{"compound": "K2TiH2F8", "space_group": "P21/c", "method": "r2SCAN shifted to the HSE06 gap", "refractive index n (λ → ∞)": 1.44, "high-frequency dielectric constant": 2.07, "n(589 nm)": 1.45, "long-wavelength refractive-index anisotropy": 0.035, "Δn(589 nm)": 0.037, "Abbe no.": 62}